Task: estimate the DFT-r2SCAN result for tetragonal La-Pd-Ga-Al compound La2Pd3Ga4Al (P-4m2).
Answer: density of states at the Fermi level 0.53 per eV per atom